First-principles data

Formula, Space group, Method, Result
La3ScAl8, R3m, DFT (r2SCAN), energy above hull 37 meV/atom; cohesive energy 4.21 eV/atom; states at Fermi level 0.70 per eV per atom; unenhanced Sommerfeld coefficient 19.8 mJ/(mol K²); density 4.39 g/cm³
Ti4Fe2Ga5, P2/m, DFT (r2SCAN), energy above hull 84 meV/atom; cohesive energy 4.19 eV/atom; states at Fermi level 0.46 per eV per atom; unenhanced Sommerfeld coefficient 12.0 mJ/(mol K²); density 6.52 g/cm³
LaPd2P2, I4/mmm, DFT (r2SCAN), energy above hull 17 meV/atom; cohesive energy 4.87 eV/atom; states at Fermi level 0.29 per eV per atom; unenhanced Sommerfeld coefficient 3.40 mJ/(mol K²); density 7.79 g/cm³
PuNi4Au, F-43m, DFT (r2SCAN), energy above hull 8 meV/atom; cohesive energy 4.48 eV/atom; states at Fermi level 0.54 per eV per atom; unenhanced Sommerfeld coefficient 7.62 mJ/(mol K²); density 13.38 g/cm³; formation energy with spin-orbit coupling -0.297 eV/atom
FeTa3S6, P6322, DFT (r2SCAN), energy above hull 0.0 meV/atom; cohesive energy 5.79 eV/atom; states at Fermi level 0.34 per eV per atom; unenhanced Sommerfeld coefficient 8.0 mJ/(mol K²); density 7.40 g/cm³; formation energy with spin-orbit coupling -1.154 eV/atom
Sr2Pt4BiSb3, P-4m2, DFT (r2SCAN), energy above hull 12 meV/atom; cohesive energy 4.42 eV/atom; states at Fermi level 0.39 per eV per atom; unenhanced Sommerfeld coefficient 9.3 mJ/(mol K²); density 10.62 g/cm³; formation energy with spin-orbit coupling -0.746 eV/atom
BaCu3Si2, C2/m, DFT (r2SCAN), energy above hull 66 meV/atom; cohesive energy 4.08 eV/atom; states at Fermi level 0.41 per eV per atom; unenhanced Sommerfeld coefficient 5.88 mJ/(mol K²); density 5.97 g/cm³
Sb3Te2S8, C2/m, r2SCAN+rVV10, energy above hull 124 meV/atom; cohesive energy 2.98 eV/atom; states at Fermi level 0.16 per eV per atom; unenhanced Sommerfeld coefficient 4.9 mJ/(mol K²); density 4.22 g/cm³; formation energy with spin-orbit coupling -0.051 eV/atom